Calculated properties

According to r2SCAN, the (100) facet of monoclinic Zn2Sr5 (C2/c) (film 9.1 angstroms in thickness) has an electronic density of states near the Fermi level (within about 0.2 eV) of 1.210 states/eV per atom. According to BEEF-vdW, hexagonal WTaS4 (P-6m2) has a calculated E_gap of 0.00 eV. At the r2SCAN level, Pb2As2O5 (P21/c) shows a formation energy relative to the convex hull of 0.0 meV per atom, a cohesive energy per atom of 4.20 eV per atom, a D_calc of 6.69 g/cm^3 and a formation enthalpy with spin-orbit coupling of -1.286 eV per atom. Experimentally, it has a density of 6.86 g/cm³ (paulmooreite, single crystal). According to r2SCAN, monoclinic AlGa2MnS6 (C2/c) has a d_NN(Ga–S) of 2.26 angstrom, a d_NN(Mn–S) of 2.36 angstrom and a d_NN(Al–S) of 2.38 angstrom. According to r2SCAN, antiperovskite InNi3N has a K_0 of 203 GPa. At the PBEsol level, hexagonal HfSe (P-6m2) shows an electronic density of states near the Fermi level (within about 0.2 eV) of 0.091 states/eV per atom. According to r2SCAN, karrooite (magnesium dititanate) (Cmcm) has a Fröhlich α for holes of 2.7 and a Fröhlich coupling constant α_e of 3.4. At the HSE06 + spin-orbit coupling level, electrons in La4Te3S4 (C2/m) shows a thermopower S with 1e+18 carriers/cm³ at 900 K of -721 μV/K, a thermopower S with 1e+19 carriers/cm³ at 900 K of -523 μV/K, a thermopower S with 1e+20 carriers/cm³ at 900 K of -324 μV/K and a thermopower S with 1e+21 carriers/cm³ at 900 K of -124 μV/K. At the r2SCAN+U+rVV10 level, tetragonal Cr3KCs4Cl12 (I4/mmm) shows a formation energy relative to the convex hull of 8 meV per atom and a D_calc of 3.48 g/cm^3. According to HSE06, the H interstitial (H(i)) in monoclinic W2GaLiO8 (P2/c) (remark: further charges may be stable) has a trap level E_t − E_v (+/0) of 3.95 eV and a trap depth E_c − E_t (+/0) of 0.73 eV. According to r2SCAN, orthorhombic Al4PtRhY2 (Amm2) has an electric field gradient V_zz at Rh of -1.66 ×10²¹ V/m². According to r2SCAN, monoclinic Mn3WSc2 (C2/m) has a mean Bader atomic volume of scandium of 11.6 Å3, a mean Bader atomic volume of tungsten of 24.8 Å3 and a mean Bader atomic volume of manganese of 17.5 Å3. At the r2SCAN level, orthorhombic AlPtMg (Pnma) shows an ω_p of 5.84 eV, an rms Fermi velocity ⟨v_F²⟩^(1/2) of 8.16 ×10⁵ m/s, a ρ_0λ product of 12.6 ×10⁻¹⁶ Ω m², a minimum plasma frequency of 5.31 eV, a largest intraband plasma frequency of 6.35 eV and a product of resistivity and electron mean free path along the most favourable axis of 10.4 ×10⁻¹⁶ Ω m². At the r2SCAN+rVV10 level, CsRh4Ge3 (P4/mmm) shows a G of 34 GPa and a tensile modulus of 86 GPa. At the Boltzmann equation in r2SCAN level, tetragonal BaLi2SiS4 (I-42m) shows an off-diagonal share of the lattice thermal conductivity at 300 K from r2SCAN Boltzmann transport of 4.60 %, a r2SCAN Boltzmann-transport lattice thermal conductivity anisotropy (highest/lowest direction) at 300 K of 1.10, a smallest principal value of the lattice thermal conductivity tensor at 300 K from the Boltzmann transport equation with r²SCAN of 2.97 W m⁻¹ K⁻¹, a mean ratio of phonon line width to phonon frequency at 300 K (DFT-BTE, r2SCAN) of 2.57 % and a directionally averaged lattice contribution to the thermal conductivity at 300 K (DFT, r2SCAN) of 3.2 W m⁻¹ K⁻¹. According to r2SCAN0, wurtzite CdSe (P63mc) (-1.5% biaxial strain in the (0001) plane) has a calculated E_g^dir of 2.590 eV. Experiment gives unstrained CdSe (wurtzite, P63mc) a band gap of 1.75 eV (298 K).